Task: estimate the r2SCANh result for LiMgAl7P8 [#216].
Answer: volume of the conventional unit cell (68 atoms) 1362 Å³ and volume per atom 20.03 Å³

Task: estimate the rigid-ion Morse (force field) result for SrAl2Si2O8 [P-3].
Answer: unit cell volume 174.1 Å³, number of atoms in the cell 13 and volume per atom 13.39 Å³

Q: What does revPBE give for ordered Mg0.25Cd0.75S0.5Se0.5 [#156]?
A: The unit cell volume is 222.4 Å³ and the number of atoms in the cell is 8.

Task: estimate the EAM (force field) result for Zr5Ta3Co2Ni2 [Cm].
Answer: volume of the unit cell (Z = 2) 408.1 Å³

Task: estimate the r²SCAN result for CoAl7O12 [R-3].
Answer: unit cell volume (hexagonal axes) 1020 Å³ and number of formula units Z 6

Q: What does r²SCAN give for Li4GeS4 [Pnma]?
A: The unit-cell volume is 674.3 Å³ and the number of formula units Z is 4.

Task: estimate the vdW-DF2 result for Ba2B6O9(OH)4 [P21].
Answer: cell volume (Z = 2) 526.5 Å³

Task: estimate the GGA-PBE result for niobium nitride (NbN) [#225].
Answer: unit cell volume (8 atoms) 86.63 Å³

Q: What does PBE+D3(BJ) give for CuPO2H2 [#12]?
A: The cell volume V is 274.0 Å³ and the number of atoms in the cell is 24.

Task: estimate the PBE+D3(BJ) result for ordered In0.5Ga0.5S0.125Se0.875 [#156].
Answer: conventional cell volume (16 atoms) 424.1 Å³

Q: What does r²SCAN give for Ca2LaNbO6 [#87]?
A: The cell volume is 289.7 Å³, the number of formula units Z is 2 and the volume per atom is 14.49 Å³.

Q: What does MACE-MPA-0 (machine-learned potential) give for Au2SiO3 [#9]?
A: The cell volume (24 atoms) is 359.9 Å³.

Q: What does PET-MAD-S 1.6 (machine-learned potential) give for AuCuAl2 [#11]?
A: The volume of the conventional unit cell is 124.5 Å³ and the number of atoms in the cell is 8.

Task: estimate the GGA-PBEsol result for HfZrN [#65].
Answer: unit cell volume 184.9 Å³ and number of formula units Z 4

Q: What does HSEsol give for dinickel silicide (Ni2Si) [#62]?
A: The conventional cell volume (12 atoms) is 124.9 Å³.

Q: What does r²SCAN give for L12 PtAu3?
A: The conventional cell volume (Z = 1) is 67.64 Å³.